PdAuSn in F-43m by DFT-LDA → conventional cell volume (12 atoms) 239.4 Å³
sainfeldite (Ca5(HAsO4)2(AsO4)2·4H2O) by r²SCAN → conventional cell volume (156 atoms) 1844 Å³
NaH3Se2O6 in P2_1/c by HSE → conventional cell volume 305.8 Å³, number of formula units Z 2
face-centered cubic Ir by GGA-PBE → conventional cell volume 58.06 Å³, number of atoms in the cell 4, volume per atom 14.51 Å³
KNi(CO3)2 in R-3 by r2SCAN+U → conventional cell volume (hexagonal axes, Z = 3) 365.7 Å³
ScAuGe in P6_3mc by GGA-PBE → conventional cell volume 113.9 Å³, number of atoms in the cell 6
TiMo3 in Cmmm by GGA-PBE → conventional cell volume 127.2 Å³, number of atoms in the cell 8
CdCoNiPb in F-43m by LAK → conventional cell volume 287.6 Å³, number of atoms in the cell 16, volume per atom 17.97 Å³
In2Tl2Al3Sb7 in R3m by GGA-PBEsol → conventional cell volume (hexagonal axes) 1379 Å³, number of atoms in the cell 42, volume per atom 32.84 Å³
HfNi2Si2 in I4/mmm by GGA-PBEsol → conventional cell volume 132.3 Å³, number of formula units Z 2
Y2Pt3Cu in R-3m by GGA-PBEsol → conventional cell volume (hexagonal axes) 317.5 Å³, number of formula units Z 3, volume per atom 17.64 Å³
ScZrF6 in R-3m by r²SCAN → conventional cell volume (hexagonal axes, Z = 3) 417.4 Å³
ordered PtGe0.5Si0.5 in Pm by PET-MAD-S 1.6 (machine-learned potential) → conventional cell volume 252.8 Å³, number of atoms in the cell 16, volume per atom 15.80 Å³
AgAlTe2 in I-42d by r²SCAN → conventional cell volume (Z = 4) 491.7 Å³, volume per atom 30.73 Å³
vacancy-ordered double perovskite Cs2TeBr6 in Fm-3m by HSE06+D3 → conventional cell volume (36 atoms) 1257 Å³, volume per atom 34.92 Å³
RuVO4 in P2_1/c by SevenNet-0 (machine-learned potential) → conventional cell volume 116.8 Å³, number of formula units Z 2